Simulation summary

r²SCAN+rVV10 predicts that As2Te2S (P2_1/c) has a volumetric mass density of 5.14 g/cm3, a ΔE vs. competing phases of 14 meV per atom and a cohesion energy of 2.90 eV per atom.

DFT-r2SCAN predicts that YMnS3 (Pnma) has a mean Bader charge on yttrium atoms of 2.03 e, a mean Bader charge on manganese atoms of 1.32 e and a mean Bader charge on sulfur atoms of -1.12 e.

r²SCAN+rVV10 predicts that MoO(P2O7) (C2/m) has a dE_g/dP of 19.8 meV/GPa, a theoretical band gap volume deformation potential of -0.61 eV, a theoretical direct-gap volume deformation potential aV of -0.61 eV and a bulk modulus B of 30.8 GPa.

AM05 gives a (10-10) slab of La3In2Ge (slab thickness of about 9 Å, surface indexed in the ordered cell) an average DOS within approximately ±0.2 eV of the Fermi level of 0.984 states/eV per atom.

DFT-PBEsol predicts that HfAs2O6F2 (P-3m1) has an electron effective mass m* of 0.53 m_e.

DFT-r2SCAN predicts that the V_Hf–Nb_Hf pair in baddeleyite-type hafnia (remark: Nb_Hf–v_Hf(-4) may not be converged; Nb_Hf–v_Hf can rearrange into a lower defect) has a (3-/4-) level relative to the valence band maximum of 4.09 eV.

DFT-r2SCAN gives the (11-21) surface of ZrCoSn (P-62m) a specific surface energy of 1.5 J m⁻².

DFT-r2SCAN gives ThNiSn (F-43m) an electron effective mass m* of 0.40 m_e.

DFT-r2SCAN gives the (101) surface of RuAl2 (I4/mmm) (11.7 Å film) (remark: doubtful) a WF of 4.4 eV.

the study of doping limits (r²SCAN+rVV10, against HSE06's band edges) predicts that CuHgInTe3 (Cm) has an n-type doping limit below the conduction band minimum of 0.14 eV and a p-type doping limit above the VBM of -0.05 eV.

r²SCAN with HSE06 band edges gives In on Si's site in diamond cubic Si (Fd-3m) (in the growth that favours it most) (remark: further charges may be stable) a defect formation energy E^f for a mid-gap Fermi level of 1.45 eV.

DFT-HSE06 predicts that MgCdPbHgSe4 (I-4) (at a pressure of 3 GPa) has a dilatation ΔV/V of -5.732 %.

DFT-r2SCAN predicts that LaMnInS3 (Pnma) has an occupation n_5d per La atom of 1.7, an occupation n_4f per La atom of 0.2, an occupied La 4f band center relative to the valence band maximum of -1.90 eV, an occupation n_3d per Mn atom of 5.3, an occupied Mn 3d band center relative to the valence band maximum of -2.90 eV and an occupation n_5s per In atom of 1.9.

DFT-r2SCAN predicts that CaIr(BO3)2 (R-3) has a ΔEf of -2.2 eV per atom.

DFT-r2SCAN gives Bi6TeO12 (R-3) an electric field gradient Vzz at Bi of -29.5 ×10²¹ V/m², a Bi-site field-gradient asymmetry parameter of 0.85, an unsigned quadrupole coupling constant (QCC) of Bi of 301 MHz, a highest-frequency Bi NQR line of 47.1 MHz, an electric field gradient Vzz at Te of -0.054 ×10²¹ V/m² and a Te-site field-gradient asymmetry parameter of 0.00.

DFT-r2SCAN predicts that BaMgCu2V2O8 (P-3) has a lowest Γ-point phonon frequency excluding acoustic modes (imaginary reported as negative) of 72.58 cm^-1.

DFT-PBEsol gives Mn5Fe2Ni7 (P4/mmm) a volume per atom of 12 Å^3/atom.

DFT-r2SCAN predicts that CsNdTe2 (R-3m) (remark: 4f moments left out) has a net spin moment of 0.0 μB per atom.

r²SCAN+rVV10 gives C5H12BrNO (P2_1/m) a ΔEf of -0.3 eV per atom.

DFT-r2SCAN predicts that CeHf3O8 (P-1) has a vibrational contribution to the free energy at 50 K of 64 meV per atom, a vibrational contribution to the free energy at 100 K of 62 meV per atom, a vibrational contribution to the free energy at 200 K of 52 meV per atom, a vibrational contribution to the free energy at 298 K of 35 meV per atom, a vibrational contribution to the free energy at 600 K of -55 meV per atom and a vibrational contribution to the free energy at 1000 K of -230 meV per atom.

r²SCAN+rVV10 gives MgZrSb2 (R-3m) a net spin moment of 0.0 μB per atom.

DFT-r2SCAN predicts that SrCa2Pd3Pt6 (R-3m) has an electric field gradient Vzz at Sr of 5.44 ×10²¹ V/m², a Sr-site field-gradient asymmetry parameter of 0.00, an unsigned quadrupole coupling constant (QCC) of Sr of 40.1 MHz, a highest-frequency Sr NQR line of 6.69 MHz, an electric field gradient Vzz at Ca of 0.28 ×10²¹ V/m² and a Ca-site field-gradient asymmetry parameter of 0.00.

DFT-r2SCAN predicts that Nb2Ni2Ru (P4/mbm) has a nearest-neighbour spacing d(Ni–Ni) of 2.33 Å, a distance between the nearest niobium and nickel atoms of 2.43 Å and a distance between the nearest nickel and ruthenium atoms of 2.66 Å.

DFT (LDA) gives a (11-20) film of KNaGe2As2 (about 8 Å thick) a valence band maximum below the vacuum level of 3.2 eV.